Computed values

Q: What does HSE give for Cu7Si in #225?
A: The unit-cell volume (32 atoms) is 381.9 Å³ and the volume per atom is 11.94 Å³.

Q: What does r²SCAN+rVV10 give for Cs2RbSbCl6 in #225?
A: The unit-cell volume (Z = 4) is 1456 Å³.

Task: estimate the r²SCAN+D3(BJ)-ATM result for YSc3Al4O12 in Pm.
Answer: conventional cell volume 189.4 Å³ and number of formula units Z 1

Q: What does EAM (force field) give for TiCuPt3Al in Amm2 (remark: doubtful: it relaxed to a cell whose proportions differ from the given one's by over 8%)?
A: The unit cell volume (Z = 2) is 180.8 Å³.

Task: estimate the rev-vdW-DF2 result for AlB5N6 in Amm2.
Answer: conventional cell volume 235.8 Å³ and number of formula units Z 2

Q: What does r²SCAN give for Y2CoSn6 in #65?
A: The cell volume V (18 atoms) is 434.5 Å³.

Q: What does r²SCAN give for LiRhV2O6 in #58?
A: The conventional cell volume (Z = 2) is 187.6 Å³.

Task: estimate the DFT-LDA result for Ca2Sn3Al in Cm.
Answer: unit cell volume 302.5 Å³ and number of formula units Z 2

Task: estimate the r²SCAN result for K3Au4Te4 in #194.
Answer: unit cell volume (22 atoms) 750.4 Å³

Q: What does GGA-PBEsol give for Pd2Ga in #2?
A: The volume of the unit cell (6 atoms) is 86.49 Å³.

Task: estimate the optB88-vdW result for alpha-ZrSi in Pnma.
Answer: conventional cell volume 142.8 Å³ and number of atoms in the cell 8

Q: What does GGA-PBE give for K4BeP2 in R-3m?
A: The unit cell volume (hexagonal axes) is 687.2 Å³ and the number of formula units Z is 3.

Q: What does MACE-MPA-0+D3(BJ) (machine-learned potential) give for BaS2 in I4/mmm (remark: doubtful: it relaxed to a cell whose proportions differ from the given one's by over 8%)?
A: The unit cell volume (6 atoms) is 169.5 Å³ and the volume per atom is 28.26 Å³.

Task: estimate the r²SCAN result for CsInBr2 in Amm2.
Answer: volume of the conventional unit cell 305.6 Å³ and number of formula units Z 2

Task: estimate the MACE-MPA-0 (machine-learned potential) result for NaZnCdInS4 in #8.
Answer: cell volume 401.2 Å³ and number of atoms in the cell 16

Q: What does r²SCAN give for YNiHg in #63?
A: The unit-cell volume is 241.9 Å³, the number of atoms in the cell is 12 and the volume per atom is 20.16 Å³.

Q: What does r²SCAN give for Na5Br4Cl in #166?
A: The unit cell volume (hexagonal axes) is 762.6 Å³, the number of formula units Z is 3 and the volume per atom is 25.42 Å³.

Task: estimate the r²SCAN result for K2AuAs in #152.
Answer: conventional cell volume (12 atoms) 389.9 Å³ and volume per atom 32.49 Å³

Q: What does r²SCAN give for NiIrSi in #62?
A: The volume of the unit cell (Z = 4) is 144.7 Å³.

Task: estimate the r²SCAN result for CaIrCd2 in #63.
Answer: volume of the unit cell (Z = 4) 348.8 Å³

Q: What does GGA-PBEsol give for cubic inverse perovskite Sr3SiO?
A: The conventional cell volume (Z = 1) is 123.8 Å³ and the volume per atom is 24.77 Å³.

Task: estimate the r²SCAN result for Cu3Ag3Sn4Si6P12 in #160.
Answer: unit cell volume (hexagonal axes) 1604 Å³ and number of formula units Z 3

Q: What does r²SCAN give for AlSnO3 in #162?
A: The volume of the conventional unit cell (Z = 2) is 138.1 Å³ and the volume per atom is 13.81 Å³.

Q: What does optB86b-vdW give for Be2PdCl6 in #12?
A: The unit cell volume is 414.2 Å³ and the number of formula units Z is 2.